Calculated properties

formula, space group, functional, remark, result
KCs3Te4, "Immm, orthorhombic", r2SCAN+rVV10 shifted to the HSE06 gap, -, calculated onset above band gap 1.25 eV; onset of direct absorption at 10 per μm 3.71 eV; direct absorption at 589 nm 0.69 per μm; efficiency of an ideal solar cell 0.5 μm thick by direct absorption 11.1 %
Fe2Cs7O8, "P21/c, monoclinic", r2SCAN+U shifted to the HSE06 gap, -, calculated onset above band gap 0.01 eV; onset of direct absorption at 10 per μm 2.30 eV; direct absorption at 589 nm 0.21 per μm; efficiency of an ideal solar cell 0.5 μm thick by direct absorption 24.6 %
Au2Rb4SbP, "Amm2, orthorhombic", r2SCAN+rVV10 shifted to the HSE06 gap, -, calculated onset above band gap 0.51 eV; onset of direct absorption at 10 per μm 2.38 eV; direct absorption at 589 nm 0.80 per μm; efficiency of an ideal solar cell 0.5 μm thick by direct absorption 20.6 %
HfNaCsSe3, "Cmcm, orthorhombic", r2SCAN+rVV10 shifted to the HSE06 gap, -, calculated onset above band gap 0.24 eV; onset of direct absorption at 10 per μm 2.88 eV; direct absorption at 589 nm 0.00 per μm; efficiency of an ideal solar cell 0.5 μm thick by direct absorption 8.4 %
PbSrTe2, "R-3m, rhombohedral", r2SCAN shifted to the HSE06 gap + SOC, -, calculated onset above band gap 0.11 eV; onset of direct absorption at 10 per μm 1.94 eV; direct absorption at 589 nm 14 per μm; efficiency of an ideal solar cell 0.5 μm thick by direct absorption 29.9 %
P2TeS6, "R3, rhombohedral", r2SCAN+rVV10 shifted to the HSE06 gap, -, calculated onset above band gap 0.41 eV; onset of direct absorption at 10 per μm 2.40 eV; direct absorption at 589 nm 0.00 per μm; efficiency of an ideal solar cell 0.5 μm thick by direct absorption 11.6 %
Al5AgTe8, "P-42m, tetragonal", r2SCAN+rVV10 shifted to the HSE06 gap, -, calculated onset above band gap 0.39 eV; onset of direct absorption at 10 per μm 3.15 eV; direct absorption at 589 nm 1.3 per μm; efficiency of an ideal solar cell 0.5 μm thick by direct absorption 18.5 %
MoW2Te4Se2, "P-6m2, hexagonal", r2SCAN+rVV10 shifted to the HSE06 gap, -, calculated onset above band gap 0.91 eV; onset of direct absorption at 10 per μm 1.68 eV; direct absorption at 589 nm 21 per μm; efficiency of an ideal solar cell 0.5 μm thick by direct absorption 6.3 %
Mn5Mg4Te3O18, "C2/c, monoclinic", r2SCAN+U shifted to the HSE06 gap, -, calculated onset above band gap 0.72 eV; onset of direct absorption at 10 per μm 4.78 eV; direct absorption at 589 nm 0.00 per μm; efficiency of an ideal solar cell 0.5 μm thick by direct absorption 3.4 %
La2NI3, C2/m, r2SCAN+rVV10 shifted to the HSE06 gap, -, calculated onset above band gap 0.15 eV; onset of direct absorption at 10 per μm 4.15 eV; direct absorption at 589 nm 0.00 per μm; efficiency of an ideal solar cell 0.5 μm thick by direct absorption 11.6 %
NdH2I, R-3m, r2SCAN+rVV10 shifted to the HSE06 gap, 4f levels left out, calculated onset above band gap 0.30 eV; onset of direct absorption at 10 per μm 2.66 eV; direct absorption at 589 nm 0.00 per μm; efficiency of an ideal solar cell 0.5 μm thick by direct absorption 8.3 %
OsTl2KCl8, "P2/m, monoclinic", r2SCAN+rVV10 shifted to the HSE06 gap, -, calculated onset above band gap 0.10 eV; onset of direct absorption at 10 per μm 0.90 eV; direct absorption at 589 nm 8.4 per μm; efficiency of an ideal solar cell 0.5 μm thick by direct absorption 20.6 %
YPSe3S, P-1, r2SCAN+rVV10 shifted to the HSE06 gap, -, calculated onset above band gap 0.57 eV; onset of direct absorption at 10 per μm 3.39 eV; direct absorption at 589 nm 0.00 per μm; efficiency of an ideal solar cell 0.5 μm thick by direct absorption 10.0 %
CsScP2Se3S4, C2, r2SCAN+rVV10 shifted to the HSE06 gap, -, calculated onset above band gap 0.31 eV; onset of direct absorption at 10 per μm 3.43 eV; direct absorption at 589 nm 0.00 per μm; efficiency of an ideal solar cell 0.5 μm thick by direct absorption 5.9 %
PtFr2Po2, "Immm, orthorhombic", r2SCAN+rVV10 shifted to the HSE06 gap, -, calculated onset above band gap 0.60 eV; onset of direct absorption at 10 per μm 2.27 eV; direct absorption at 589 nm 3.1 per μm; efficiency of an ideal solar cell 0.5 μm thick by direct absorption 15.6 %
Hf2CrK2S6, "C2/m, monoclinic", r2SCAN shifted to the HSE06 gap, -, calculated onset above band gap 0.11 eV; onset of direct absorption at 10 per μm 1.73 eV; efficiency of an ideal solar cell 0.5 μm thick by direct absorption 26.3 %